NiPdSi (P-62m); r²SCAN; unit-cell volume (9 atoms): 112.0 Å³